Computed values

Hf2Pd3Au3 (P-4m2) by r2SCAN => volume of the conventional unit cell 134.5 Å³, number of formula units Z 1, volume per atom 16.81 Å³
HgZn5Se3Te3 (P3m1) by r2SCAN+rVV10 => cell volume V (Z = 1) 314.5 Å³